According to PBE force theorem, HfMnIr2 [Fm-3m] (transition: Curie) has a Curie-Weiss temperature ΘCW from force-theorem exchange parameters of 267 K, a width of the magnon spectrum from force-theorem calculations of 34 meV and a force-theorem spin wave stiffness coefficient of 108 meV Å².